DFT results

When Mg5GaSn4 (space group P4/mmm) is calculated with r²SCAN, the energy above the hull (EAH) is 115 meV per atom, the atomization energy per atom is 2.53 eV per atom, the N(EF) is 0.39 per eV per atom, the Sommerfeld constant without mass enhancement is 9.3 mJ/(mol K²), the ρ_calc is 4.92 g/cm3 and the ΔEf with SOC is -0.083 eV per atom.

When Mg5InGa4 (space group P4/mmm) is calculated with r²SCAN, the energy above the hull (EAH) is 52 meV per atom, the atomization energy per atom is 2.34 eV per atom, the N(EF) is 0.34 per eV per atom, the Sommerfeld constant without mass enhancement is 8.1 mJ/(mol K²) and the ρ_calc is 4.39 g/cm3.

We ran r²SCAN on CoSbSe (space group Pmn2_1) and found that its energy above the hull (EAH) is 0.0 meV per atom, its atomization energy per atom is 3.57 eV per atom, its N(EF) is 0.11 per eV per atom, its Sommerfeld constant without mass enhancement is 0.81 mJ/(mol K²), its ρ_calc is 7.74 g/cm3 and its ΔEf with SOC is -0.298 eV per atom. Experiment gives CoSbSe (marcasite type, Pnnm) a density of 7.68 g/cm³ (298 K, X-ray density).

When Sr3Pt2Au (space group Cmmm) is calculated with r²SCAN, the energy above the hull (EAH) is 73 meV per atom, the atomization energy per atom is 4.17 eV per atom, the N(EF) is 0.34 per eV per atom, the Sommerfeld constant without mass enhancement is 4.80 mJ/(mol K²), the ρ_calc is 9.23 g/cm3 and the ΔEf with SOC is -0.753 eV per atom.